tin cadmium selenide (SnCd3Se4) (Pmmm) was studied in PBEsol, where its unit cell volume (8 atoms) equals 185.9 Å³.

Within PBE, MgSc2O4 (I4/mmm) is found to have a volume of the conventional unit cell (Z = 2) of 157.2 Å³.